First-principles data

As4 Ga5 N1 in R3m; r2SCAN+rVV10; volume of the conventional unit cell (hexagonal axes): 606.0 Å³; number of atoms in the cell: 30; volume per atom: 20.20 Å³